Computed values

Q: What does r2SCAN give for pyrochlore europium stannate (T/K = 600)?
A: The median mean free path Λ of thermal energy carriers is 68 nm, the thermal-conductivity-weighted median phonon group velocity is 3.4 km s⁻¹ and the τ_median of heat-conducting phonons is 13 ps.

Q: What does r²SCAN+rVV10 give for Tl3TiBr7 (Cm)?
A: The average volume per atom is 34 Å³/atom.

Task: estimate the r2SCAN result for rhombohedral Rb2GaNp3O12 (rubidium gallium neptunium oxide) (R-3m, #166).
Answer: dNN(Np–O) 1.91 Å, dNN(Ga–O) 1.96 Å and dNN(Rb–O) 3.27 Å

Task: estimate the HSE06 result for Tl2MnHf2Se6 (C2/m).
Answer: calculated band gap Eg 1.5 eV

Q: What does PBEsol give for monoclinic molybdenum diphosphide (MoP2) (C2/m, #12) (at 6 GPa)?
A: The lowest optical-branch frequency at the BZ center (negative for an imaginary mode) is 189.4 cm^-1.

Q: What does r²SCAN+rVV10 with HSE06 band edges give for antisite Ba on the Ag sublattice in monoclinic BaAgScSe3 (barium silver scandium selenide) (P2_1/m, #11)?
A: The (0/+) donor level above the valence band is 1.39 eV and the (0/+) donor level below the conduction band is 0.03 eV.

Task: estimate the PBE0 result for the Ge-Zn pair (Ge_Ga–Zn_Ga) in β-gallium(III) oxide (C2/m, #12).
Answer: pairing energy for Ge_Ga^+ + Zn_Ga^+ -> (Ge_Ga–Zn_Ga)^2+ (isolated defects minus complex) -0.14 eV, pairing energy for Ge_Ga^+ + Zn_Ga^0 -> (Ge_Ga–Zn_Ga)^+ (isolated defects minus complex) 0.24 eV and pairing energy for Ge_Ga^+ + Zn_Ga^- -> (Ge_Ga–Zn_Ga)^0 (isolated defects minus complex) 0.51 eV

Task: estimate the r2SCAN result for amorphous Co85Nb10Zr5 (remark: a learned potential made the glass; some cells are partly ordered).
Answer: harmonic heat capacity at 100 K 0.225 kJ/(kg K), harmonic heat capacity at 150 K 0.296 kJ/(kg K), harmonic heat capacity at 200 K 0.332 kJ/(kg K), harmonic heat capacity at 250 K 0.351 kJ/(kg K), harmonic heat capacity at 300 K 0.362 kJ/(kg K) and harmonic heat capacity at 400 K 0.374 kJ/(kg K)